DFT results

Calculations on Hf2O8TiZr (P2) with PBEsol yield a unit cell volume of 160.0 Å³ and a number of formula units Z of 1.
Calculations on CuNi2Ru (P-6m2) with PET-OMat-S (machine-learned potential) yield a unit-cell volume of 47.81 Å³, a number of formula units Z of 1 and a volume per atom of 11.95 Å³.
Calculations on In4S4SeTe (Cm) with rev-vdW-DF2 yield a cell volume of 494.2 Å³ and a number of atoms in the cell of 20.
With rigid-ion Morse (force field), we obtain for Mg5O7Zn2 (I4/mmm) a unit cell volume of 263.0 Å³, a number of formula units Z of 2 and a volume per atom of 9.392 Å³.
Calculations on Mg3O5Ti (Cmme) with r2SCAN yield a unit cell volume (Z = 16) of 1486 Å³ and a volume per atom of 10.32 Å³.
With r2SCAN, we obtain for Lu3NS3 (P63/m) a unit-cell volume of 308.0 Å³, a number of formula units Z of 2 and a volume per atom of 22.00 Å³.
With r2SCAN, we obtain for C2SiZr4 (Cmcm) a volume of the conventional unit cell of 453.3 Å³, a number of formula units Z of 4 and a volume per atom of 16.19 Å³.
With r2SCAN, we obtain for Ba3V4Ag3 (Pmma) a volume of the conventional unit cell (Z = 4) of 1073 Å³.
With r2SCAN, we obtain for BiNa2S4Y (P2/m) a conventional cell volume of 186.5 Å³, a number of atoms in the cell of 8 and a volume per atom of 23.31 Å³.
With LDA, we obtain for N2NbRu (P2/m) a unit cell volume of 117.5 Å³, a number of formula units Z of 3 and a volume per atom of 9.795 Å³.
With r2SCAN, we obtain for ScRhH2 (P4/mmm) a volume of the conventional unit cell of 39.24 Å³ and a number of atoms in the cell of 4.
With r2SCAN, we obtain for Cu4LaO8Sr2 (Cmmm) a unit cell volume (Z = 2) of 395.4 Å³.
Calculations on Ag2ClGaS2 (Cmc21) with r2SCAN+rVV10 yield a unit-cell volume of 526.6 Å³ and a number of atoms in the cell of 24.
With r2SCAN, we obtain for AlCu4GaLa2 (P-3m1) a unit cell volume of 157.4 Å³, a number of formula units Z of 1 and a volume per atom of 19.68 Å³.
With r2SCAN+rVV10, we obtain for IrMo3Te5 (C2/m) a cell volume (72 atoms) of 1776 Å³ and a volume per atom of 24.67 Å³.
Calculations on CuRbSe3Zr (Cmcm) with r2SCAN yield a unit cell volume of 614.2 Å³ and a number of atoms in the cell of 24.
With r2SCAN, we obtain for CsNb3Se3 (P21/m) a unit-cell volume of 391.0 Å³, a number of formula units Z of 2 and a volume per atom of 27.93 Å³.
Calculations on Li3O10Ti2V3 (P1) with r2SCAN+U yield a volume of the unit cell (Z = 1) of 182.5 Å³.
Calculations on xenon (Xe) (P63/mmc) with r2SCAN+D4 yield a unit cell volume (2 atoms) of 124.1 Å³.
Calculations on CuPt3RhTa (R3m) with PBEsol yield a cell volume V (hexagonal axes, 18 atoms) of 269.6 Å³.
With PBEsol, we obtain for O5TaV (P2/m) a volume of the conventional unit cell (Z = 2) of 174.6 Å³.
Calculations on Zn2SeS (P-4m2) with HSE06 yield a conventional cell volume (4 atoms) of 86.04 Å³.
With PBEsol, we obtain for InAu2Sb (P21/m) a unit cell volume (Z = 2) of 170.1 Å³.
Calculations on BaPdScSe3 (Pnma) with r2SCAN+rVV10 yield a unit cell volume of 595.4 Å³, a number of formula units Z of 4 and a volume per atom of 24.81 Å³.
With PBEsol, we obtain for C2Tl2Zr3 (P63/mmc) a volume of the conventional unit cell (14 atoms) of 251.2 Å³ and a volume per atom of 17.94 Å³.
With r2SCAN+rVV10, we obtain for As8CdGa6Li2Zn (Pmm2) a cell volume V of 381.1 Å³ and a number of atoms in the cell of 18.
With PBEsol, we obtain for SrMn2N3 (Cmcm) a unit cell volume (24 atoms) of 323.3 Å³ and a volume per atom of 13.47 Å³.
Calculations on Co2RuTa (I4/mmm) with MACE-MPA-0 (machine-learned potential) yield a volume of the unit cell of 105.0 Å³, a number of formula units Z of 2 and a volume per atom of 13.13 Å³.
Calculations on Ag2ZnIn2S5 (Cm) with r2SCAN+rVV10 yield a unit cell volume of 462.6 Å³ and a number of formula units Z of 2.
Calculations on AlC2Li2Lu (P3m1) with r2SCAN+rVV10 yield a volume of the conventional unit cell (Z = 1) of 64.14 Å³.
With HSEsol, we obtain for Cs2SnGeCl6 (Fm-3m) a unit cell volume (40 atoms) of 1235 Å³.
Calculations on γ-N3Nb4 with LDA yield a unit cell volume (Z = 2) of 158.9 Å³.